Calculated properties

When Sb on Te's site in MgTe (space group F-43m) is calculated with r2SCAN+rVV10, against HSE06's band edges, the donor level below the CBM is 2.84 eV, the acceptor level above the VBM is 1.22 eV and the ionisation energy of the defect's deepest level with respect to the closer band edge is 1.22 eV.